Simulation summary

Calculations on ThI2Cl2 in C2/m with r2SCAN+rVV10 yield a size of the Cl NMR quadrupolar coupling CQ of 8.82 MHz and a highest zero-field quadrupole resonance frequency of the Cl nuclei of 4.50 MHz.